DFT results

Formula & Symmetry & Case & Functional & Remark & Result \\
\hline
cubic perovskite AlNdO$_{3}$ & Pm-3m, No. 221 & hole carriers & r²SCAN with spin–orbit coupling & - & highest power factor over relaxation time (300 K) 16 ×10¹⁰ W/(m K² s); highest power factor over relaxation time (600 K) 48 ×10¹⁰ W/(m K² s); highest power factor over relaxation time (900 K) 80 ×10¹⁰ W/(m K² s) \\
GeO$_{8}$Ti$_{3}$ & C222, No. 21 & electrons as charge carriers & r²SCAN with spin–orbit coupling & - & highest power factor over relaxation time (300 K) 10 ×10¹⁰ W/(m K² s); highest power factor over relaxation time (600 K) 21 ×10¹⁰ W/(m K² s); highest power factor over relaxation time (900 K) 30 ×10¹⁰ W/(m K² s) \\
KLuS2 & R-3m & electrons & HSE06 with spin–orbit coupling & - & highest power factor over relaxation time (300 K) 13 ×10¹⁰ W/(m K² s); highest power factor over relaxation time (600 K) 35 ×10¹⁰ W/(m K² s); highest power factor over relaxation time (900 K) 63 ×10¹⁰ W/(m K² s) \\
alpha-C$_{3}$Mg$_{2}$ & - & hole carriers & r²SCAN with spin–orbit coupling & - & highest power factor over relaxation time (300 K) 13 ×10¹⁰ W/(m K² s); highest power factor over relaxation time (600 K) 36 ×10¹⁰ W/(m K² s); highest power factor over relaxation time (900 K) 62 ×10¹⁰ W/(m K² s) \\
K$_{2}$O$_{2}$Sn & P2$_{1}$2$_{1}$2$_{1}$, No. 19 & electrons as charge carriers & r²SCAN with spin–orbit coupling & - & highest power factor over relaxation time (300 K) 9.8 ×10¹⁰ W/(m K² s); highest power factor over relaxation time (600 K) 19 ×10¹⁰ W/(m K² s); highest power factor over relaxation time (900 K) 23 ×10¹⁰ W/(m K² s) \\
C10H8AgN3O2 & P2/c & electrons & r²SCAN with spin–orbit coupling & The undoped crystal's own electrons and holes change the coefficient by 10 μV/K or more up to 10¹⁹ per cm³ at 900 K, and the second set's often at heavier doping and lower temperature too. Those values hang on the gap, and on giving electrons and holes the same relaxation time. r2SCAN usually makes a gap too narrow. HSE06 gives these bands a gap of 2.16 eV & highest power factor over relaxation time (300 K) 8.0 ×10¹⁰ W/(m K² s); highest power factor over relaxation time (600 K) 14 ×10¹⁰ W/(m K² s) \\
TlAgS & Pnma & holes & HSE06 with spin–orbit coupling & - & highest power factor over relaxation time (300 K) 6.6 ×10¹⁰ W/(m K² s); highest power factor over relaxation time (600 K) 26 ×10¹⁰ W/(m K² s); highest power factor over relaxation time (900 K) 51 ×10¹⁰ W/(m K² s) \\
AuBaPSr & F-43m, No. 216 & hole carriers & r²SCAN with spin–orbit coupling & The undoped crystal's own electrons and holes change the coefficient by 10 μV/K or more up to 10¹⁹ per cm³ at 900 K, and the second set's often at heavier doping and lower temperature too. Those values hang on the gap, and on giving electrons and holes the same relaxation time. r2SCAN usually makes a gap too narrow. HSE06 gives these bands a gap of 0.91 eV & highest power factor over relaxation time (with a coefficient of at least 100 microvolt per K, 300 K) 27 ×10¹⁰ W/(m K² s) \\
GaInO$_{5}$Sr$_{2}$ & Cmc2$_{1}$, No. 36 & electrons as charge carriers & r²SCAN with spin–orbit coupling & - & highest power factor over relaxation time (300 K) 2.4 ×10¹⁰ W/(m K² s); highest power factor over relaxation time (600 K) 6.6 ×10¹⁰ W/(m K² s); highest power factor over relaxation time (900 K) 12 ×10¹⁰ W/(m K² s) \\
Sr(OH)$_{2}$·H$_{2}$O & Pmc2$_{1}$, No. 26 & electrons as charge carriers & r²SCAN with spin–orbit coupling & - & highest power factor over relaxation time (300 K) 2.9 ×10¹⁰ W/(m K² s); highest power factor over relaxation time (600 K) 8.1 ×10¹⁰ W/(m K² s); highest power factor over relaxation time (900 K) 15 ×10¹⁰ W/(m K² s) \\
As$_{2}$Cu$_{9}$S$_{12}$Sb & I-42m, No. 121 & electrons as charge carriers & r²SCAN with spin–orbit coupling & The undoped crystal's own electrons and holes change the coefficient by 10 μV/K or more up to 10²⁰ per cm³ at 300 K, up to 10²⁰ at 600 K and up to 10²¹ at 900 K, and the second set's often at heavier doping and lower temperature too. Those values, of which some even have their sign reversed, hang on the overlap, and on giving electrons and holes the same relaxation time. r2SCAN can close a real gap. HSE06 gives these bands a gap of 0.62 eV & highest power factor over relaxation time (300 K) 3.1 ×10¹⁰ W/(m K² s); highest power factor over relaxation time (600 K) 11 ×10¹⁰ W/(m K² s); highest power factor over relaxation time (900 K) 17 ×10¹⁰ W/(m K² s) \\
CdPdF6 & R-3 & electrons & HSE06 with spin–orbit coupling & - & highest power factor over relaxation time (300 K) 20 ×10¹⁰ W/(m K² s); highest power factor over relaxation time (600 K) 32 ×10¹⁰ W/(m K² s); highest power factor over relaxation time (900 K) 34 ×10¹⁰ W/(m K² s) \\
GeO$_{6}$SrW & P312, No. 149 & hole carriers & HSE06 with spin–orbit coupling & - & highest power factor over relaxation time (300 K) 22 ×10¹⁰ W/(m K² s); highest power factor over relaxation time (600 K) 28 ×10¹⁰ W/(m K² s); highest power factor over relaxation time (900 K) 28 ×10¹⁰ W/(m K² s) \\
xenotime YPO4 & I41/amd & holes & HSE06 with spin–orbit coupling & - & highest power factor over relaxation time (300 K) 14 ×10¹⁰ W/(m K² s); highest power factor over relaxation time (600 K) 44 ×10¹⁰ W/(m K² s); highest power factor over relaxation time (900 K) 62 ×10¹⁰ W/(m K² s) \\
O$_{8}$Sr$_{3}$Ta$_{2}$ & R-3m, No. 166 & hole carriers & HSE06 with spin–orbit coupling & - & highest power factor over relaxation time (300 K) 26 ×10¹⁰ W/(m K² s); highest power factor over relaxation time (600 K) 31 ×10¹⁰ W/(m K² s); highest power factor over relaxation time (900 K) 32 ×10¹⁰ W/(m K² s) \\
C$_{4}$KLaN$_{8}$Si & P2$_{1}$2$_{1}$2, No. 18 & hole carriers & r²SCAN with spin–orbit coupling & - & highest power factor over relaxation time (300 K) 8.9 ×10¹⁰ W/(m K² s); highest power factor over relaxation time (600 K) 13 ×10¹⁰ W/(m K² s); highest power factor over relaxation time (900 K) 13 ×10¹⁰ W/(m K² s) \\
Ga$_{4}$GeSb$_{2}$Te & I-42m, No. 121 & hole carriers & HSE06 with spin–orbit coupling & - & highest power factor over relaxation time (300 K) 4.7 ×10¹⁰ W/(m K² s); highest power factor over relaxation time (600 K) 17 ×10¹⁰ W/(m K² s); highest power factor over relaxation time (900 K) 36 ×10¹⁰ W/(m K² s) \\
Ag3SiP7 & P21/m & holes & HSE06 with spin–orbit coupling & - & highest power factor over relaxation time (300 K) 6.7 ×10¹⁰ W/(m K² s); highest power factor over relaxation time (600 K) 17 ×10¹⁰ W/(m K² s); highest power factor over relaxation time (900 K) 31 ×10¹⁰ W/(m K² s) \\
P$_{2}$Sr$_{2}$Zn & Cmc2$_{1}$, No. 36 & hole carriers & r²SCAN with spin–orbit coupling & - & highest power factor over relaxation time (with a coefficient of at least 100 microvolt per K, 300 K) 3.7 ×10¹⁰ W/(m K² s); highest power factor over relaxation time (with a coefficient of at least 100 microvolt per K, 600 K) 16 ×10¹⁰ W/(m K² s) \\
ordered Ge$_{0.75}$Si$_{0.25}$O$_{2}$ & P3$_{2}$21, No. 154 & hole carriers & HSE06 with spin–orbit coupling & The holes are so heavy that they may hop rather than move in bands, which the calculation assumes & highest power factor over relaxation time (300 K) 9.0 ×10¹⁰ W/(m K² s); highest power factor over relaxation time (600 K) 11 ×10¹⁰ W/(m K² s); highest power factor over relaxation time (900 K) 12 ×10¹⁰ W/(m K² s) \\
Ag2BO2F & Cmcm & electrons & r²SCAN with spin–orbit coupling & - & highest power factor over relaxation time (300 K) 4.0 ×10¹⁰ W/(m K² s); highest power factor over relaxation time (600 K) 11 ×10¹⁰ W/(m K² s); highest power factor over relaxation time (900 K) 20 ×10¹⁰ W/(m K² s) \\
AuCl$_{4}$Cs & C2/c, No. 15 & electrons as charge carriers & r²SCAN with spin–orbit coupling & - & highest power factor over relaxation time (300 K) 14 ×10¹⁰ W/(m K² s) \\
AsInTe$_{3}$ & P2$_{1}$/m, No. 11 & electrons as charge carriers & r²SCAN with spin–orbit coupling & The undoped crystal's own electrons and holes change the coefficient by 10 μV/K or more up to 10¹⁹ per cm³ at 300 K, up to 10²⁰ at 600 K and up to 10²⁰ at 900 K, and the second set's often at heavier doping and lower temperature too. Those values, of which some even have their sign reversed, hang on the overlap, and on giving electrons and holes the same relaxation time. r2SCAN can close a real gap. HSE06 gives these bands a gap of 0.09 eV & highest power factor over relaxation time (300 K) 8.4 ×10¹⁰ W/(m K² s); highest power factor over relaxation time (600 K) 28 ×10¹⁰ W/(m K² s); highest power factor over relaxation time (900 K) 50 ×10¹⁰ W/(m K² s) \\
AsInO$_{3}$ & R3m, No. 160 & electrons as charge carriers & HSE06 with spin–orbit coupling & - & highest power factor over relaxation time (300 K) 2.8 ×10¹⁰ W/(m K² s); highest power factor over relaxation time (600 K) 7.8 ×10¹⁰ W/(m K² s); highest power factor over relaxation time (900 K) 14 ×10¹⁰ W/(m K² s) \\
S$_{3}$Ti & Cmcm, No. 63 & hole carriers & HSE06 with spin–orbit coupling & - & highest power factor over relaxation time (with a coefficient of at least 100 microvolt per K, 300 K) 4.7 ×10¹⁰ W/(m K² s); highest power factor over relaxation time (with a coefficient of at least 100 microvolt per K, 600 K) 13 ×10¹⁰ W/(m K² s) \\
LuBiO4 & C2/c & electrons & r²SCAN with spin–orbit coupling & The undoped crystal's own electrons and holes change the coefficient by 10 μV/K or more up to 10¹⁸ per cm³ at 900 K, and the second set's often at heavier doping and lower temperature too. Those values hang on the gap, and on giving electrons and holes the same relaxation time. r2SCAN usually makes a gap too narrow. HSE06 gives these bands a gap of 2.07 eV & highest power factor over relaxation time (300 K) 2.2 ×10¹⁰ W/(m K² s); highest power factor over relaxation time (600 K) 6.0 ×10¹⁰ W/(m K² s); highest power factor over relaxation time (900 K) 11 ×10¹⁰ W/(m K² s) \\
SbSiTe3 & R-3 & electrons & HSE06 with spin–orbit coupling & - & highest power factor over relaxation time (with a coefficient of at least 100 microvolt per K, 300 K) 2.0 ×10¹⁰ W/(m K² s) \\
2H-LiNbS$_{2}$ & P6$_{3}$/mmc, No. 194 & hole carriers & HSE06 with spin–orbit coupling & - & highest power factor over relaxation time (with a coefficient of at least 100 microvolt per K, 300 K) 2.9 ×10¹⁰ W/(m K² s); highest power factor over relaxation time (with a coefficient of at least 100 microvolt per K, 600 K) 9.2 ×10¹⁰ W/(m K² s) \\
kaolinite Al$_{2}$H$_{4}$O$_{9}$Si$_{2}$ & - & hole carriers & r²SCAN with spin–orbit coupling & The holes are so heavy that they may hop rather than move in bands, which the calculation assumes & highest power factor over relaxation time (300 K) 15 ×10¹⁰ W/(m K² s); highest power factor over relaxation time (600 K) 14 ×10¹⁰ W/(m K² s); highest power factor over relaxation time (900 K) 13 ×10¹⁰ W/(m K² s) \\
CuPt-ordered In$_{0.5}$Ga$_{0.5}$As & - & hole carriers & HSE06 with spin–orbit coupling & - & highest power factor over relaxation time (with a coefficient of at least 100 microvolt per K, 300 K) 4.9 ×10¹⁰ W/(m K² s); highest power factor over relaxation time (with a coefficient of at least 100 microvolt per K, 600 K) 20 ×10¹⁰ W/(m K² s) \\
AgInS$_{5}$Zn$_{3}$ & P1, No. 1 & hole carriers & HSE06 with spin–orbit coupling & - & highest power factor over relaxation time (with a coefficient of at least 100 microvolt per K, 300 K) 7.1 ×10¹⁰ W/(m K² s) \\
Cl$_{2}$H$_{12}$Sr$_{7}$ & P-6, No. 174 & electrons as charge carriers & r²SCAN with spin–orbit coupling & - & highest power factor over relaxation time (300 K) 17 ×10¹⁰ W/(m K² s); highest power factor over relaxation time (600 K) 32 ×10¹⁰ W/(m K² s); highest power factor over relaxation time (900 K) 38 ×10¹⁰ W/(m K² s) \\